Simulation summary

When SrEuAu₄Sn₄ (P4mm, tetragonal) is calculated with LDA+U+SOC, the largest local spin magnetic moment μ_spin is 6.718 μB and the largest orbital moment magnitude on any atom is 0.022 μB. When LiNi₂IO₆ (R3, rhombohedral) is calculated with mTASK, the largest local spin magnetic moment μ_spin is 1.738 μB.